Computed values

- Ga$_4$CdAs$_4$Se in R3m, no. 160, O$_{\mathrm{As}}$, Wyckoff position 3a (0, 0, 0.05): r2SCAN with HSE06 band edges no-phonon line energy for electron trapping by the defect in charge state 0 0.56 eV, structural relaxation energy after a defect of charge 0 captures an electron 0.67 eV, mean energy of the phonons coupled to electron capture by a center of charge 0 9 meV, lower-bound estimate of the Huang–Rhys parameter S for electron trapping in charge state 0 72.0, classical ΔE$_b$ for nonradiative electron capture at charge 0 0.00 eV
- ferroelectric orthorhombic HfO$_2$ (110)/monoclinic HfS$_3$ (001) interface: r2SCAN+rVV10 ideal work of separation (W$_{sep}$) 0.617 J/m², shortest interatomic distance across the interface 2.88 Å, interface dipole barrier 0.605 eV